Calculated properties

Calculations on Pb3SnS4 (Pmma) with r2SCAN yield a unit cell volume of 423.8 Å³ and a number of formula units Z of 2.

Calculations on Ca₂In₄O₇S (R3m, no. 160) with r²SCAN+D3(BJ)-ATM yield a unit cell volume (hexagonal axes, Z = 3) of 627.3 Å³.

Calculations on F₉PdPt₂ (P321, no. 150) with PBEsol yield a unit cell volume of 178.0 Å³, a number of atoms in the cell of 12 and a volume per atom of 14.83 Å³.

Calculations on BGa₂P₂Sb (P1, no. 1) with PET-MAD-S 1.6 (machine-learned potential) yield a unit cell volume (12 atoms) of 228.6 Å³.